- In2BiSbS6 (space group Pmn21): DFT-PBEsol cell volume V (20 atoms) 468.7 Å³
- PbSiC3 (space group R-3m): rVV10 cell volume (hexagonal axes) 475.5 Å³, number of formula units Z 6
- Sc2AlN3 (space group P-3m1): DFT-PBE cell volume 63.08 Å³, number of formula units Z 1, volume per atom 10.51 Å³
- HfPd5Zn4 (space group P4/mmm): DFT-r2SCAN unit-cell volume (Z = 1) 147.0 Å³
- 3R-MoSe2 (space group R3m): GFN1-xTB (tight binding) (remark: doubtful: it relaxed to a cell whose proportions differ from the given one's by over 8%) volume of the unit cell (hexagonal axes) 181.6 Å³, number of formula units Z 3, volume per atom 20.17 Å³
- ScB7N8 (space group Cm): PET-OMAD-S+D3(BJ) (machine-learned potential) conventional cell volume 294.5 Å³, number of formula units Z 2
- Np4Ru7Sb6 (space group Im-3m): DFT-r2SCAN unit cell volume 675.6 Å³, number of formula units Z 2
- FePdAs (space group P21/m): DFT-r2SCAN unit cell volume 87.84 Å³, number of formula units Z 2